In the lab, GaP0.5As0.5 (alloy, F-43m) shows a smallest direct gap of 2.04 eV (polycrystal, 1e+17 carriers per cm³, 300 K, electroreflectance). When CuAu-ordered Ga2PAs ((001) biaxial strain, ε = +2.25%) is calculated with GW (G0W0 from PBE), the calculated Eg (direct) is 1.488 eV. We ran r2SCAN meta-GGA on HgLu3N [Pm-3m, No. 221] and found that its magnetic moment is 0.0 μB per atom. We ran HSE06 hybrid DFT on ScTlS2 [P6_3/mmc, No. 194] and found that its calculated direct band gap is 2.68 eV. When NiNaCsP2 [Cmcm, No. 63] is calculated with HSE06 hybrid DFT, the calculated VBM–CBM gap is 1.8 eV.